Calculated properties

[r2SCAN] Bi₄(BO₃)₄(O₂) [P1̄, no. 2]: volume of the conventional unit cell = 323.2 Å³, number of atoms in the cell = 22
[vdW-DF-cx] ScAlCl₆ [C2, no. 5]: volume of the conventional unit cell (Z = 2) = 387.8 Å³
[PET-MAD-S 1.6 (machine-learned potential)] CaAgGaTe₃ [Cm, no. 8]: volume of the conventional unit cell = 416.4 Å³, number of formula units Z = 2
[PBEsol] Ba₂MgIn₃ [Cm, no. 8]: volume of the conventional unit cell (Z = 2) = 379.1 Å³, volume per atom = 31.59 Å³
[r2SCAN] cubic Laves phase TaCo₂: volume of the conventional unit cell = 307.7 Å³, number of formula units Z = 8
[r2SCAN+rVV10] Ti(IO₃)₂F₂ [P2₁, no. 4]: volume of the conventional unit cell = 304.9 Å³, number of atoms in the cell = 22
[r2SCAN] Na₃POS₃ (sodium trithiophosphate) [R3m, no. 160]: volume of the conventional unit cell (hexagonal axes, 24 atoms) = 460.8 Å³, volume per atom = 19.20 Å³
[PBEsol] VNbO₄ [Cmmm, no. 65]: volume of the conventional unit cell = 129.1 Å³, number of formula units Z = 2, volume per atom = 10.76 Å³
[r2SCAN] LaPtAgSn₂ [P4/nmm, no. 129]: volume of the conventional unit cell = 235.6 Å³, number of atoms in the cell = 10, volume per atom = 23.56 Å³
[r2SCAN+rVV10] TiNbC2 [P4/mmm]: volume of the conventional unit cell = 42.78 Å³, number of atoms in the cell = 4, volume per atom = 10.70 Å³
[PBE] InAlSb₂ [P4̄m2, no. 115]: volume of the conventional unit cell = 134.1 Å³, number of atoms in the cell = 4
[r2SCAN] ScZn₂Al [Ama2, no. 40]: volume of the conventional unit cell = 262.1 Å³, number of formula units Z = 4, volume per atom = 16.38 Å³
[LDA] SrNiSO₆ [P312, no. 149]: volume of the conventional unit cell (9 atoms) = 98.95 Å³
[r2SCAN+U] MnP2O7 [P63/m]: volume of the conventional unit cell = 244.8 Å³, number of atoms in the cell = 20, volume per atom = 12.24 Å³
[r2SCAN+rVV10] CsRbInSb₂ [Cmcm, no. 63]: volume of the conventional unit cell = 1668 Å³, number of atoms in the cell = 40
[r2SCAN+U] TlFeO3 [R3c]: volume of the conventional unit cell (hexagonal axes, Z = 6) = 352.8 Å³, volume per atom = 11.76 Å³